First-principles data

compound  space group  theory  result
SnAgSb  P3m1  LDA  conventional cell volume (Z = 1) 71.93 Å³
Rh₃ScB₂  P6/mmm  HSE06  volume of the unit cell (6 atoms) 74.35 Å³; volume per atom 12.39 Å³
Nb3ZrC2  Cm  PBEsol  cell volume V (12 atoms) 172.7 Å³
Au₂V  Cmcm  HSE06  unit cell volume 204.4 Å³; number of atoms in the cell 12
Ni₄La₂Si₃P  P4mm  r2SCAN  cell volume 160.2 Å³; number of formula units Z 1; volume per atom 16.02 Å³
C8H8BrNO2  P21/c  r2SCAN+rVV10  cell volume 822.4 Å³; number of formula units Z 4; volume per atom 10.28 Å³
AlGa₁₇Zn₁₁  Cm  r2SCAN  unit cell volume 970.9 Å³; number of formula units Z 2
CaSrGe  Pnma  HSE06  unit cell volume (Z = 4) 370.8 Å³
CrVWO6  P42nm  r2SCAN+U  unit cell volume 189.4 Å³; number of atoms in the cell 18; volume per atom 10.52 Å³
PbSnSe₂  P4/mmm  MACE-MPA-0 (machine-learned potential)  unit-cell volume (Z = 1) 115.8 Å³; volume per atom 28.96 Å³
Ga₂PbH₂  P3̄m1  PET-OMat-S (machine-learned potential)  unit cell volume (Z = 1) 81.34 Å³
NiCoGeSi  Pmm2  r2SCAN  unit cell volume 47.54 Å³; number of atoms in the cell 4
PdMoTi₄  P4/mmm  AM05  unit cell volume 93.28 Å³; number of atoms in the cell 6; volume per atom 15.55 Å³
KPd3Pb2  P6mm  PBEsol  cell volume V (6 atoms) 133.7 Å³; volume per atom 22.28 Å³
AuCsPSe₂S  C2/m  r2SCAN+rVV10  volume of the unit cell (24 atoms) 694.8 Å³; volume per atom 28.95 Å³
In₂O₃  C2/m  PET-OMat-S (machine-learned potential)  conventional cell volume 383.2 Å³; number of atoms in the cell 30
AlScCu₂O₄  P3̄m1  MACE-MPA-0 (machine-learned potential)  volume of the unit cell 94.01 Å³; number of formula units Z 1; volume per atom 11.75 Å³
AlGaInAs₃  P3m1  PW91  volume of the unit cell 152.9 Å³; number of atoms in the cell 6
Zn₇Cu₅  C2/m  r2SCAN  unit cell volume (24 atoms) 305.0 Å³
monoclinic Cu₂SiS₃  -  r2SCANh  volume of the unit cell (Z = 4) 419.5 Å³; volume per atom 17.48 Å³
BiO2  C2/c  PET-MAD-S 1.6 (machine-learned potential)  unit-cell volume 341.8 Å³; number of atoms in the cell 24; volume per atom 14.24 Å³
BiSn₂LaO₆  R3̄  PBEsol  cell volume (hexagonal axes, 30 atoms) 490.8 Å³
WNbSi  P6̄2m  WC  unit cell volume 137.9 Å³; number of formula units Z 3
Ag₇InO₄  C2/m  MACE-MPA-0 (machine-learned potential)  cell volume (24 atoms) 456.5 Å³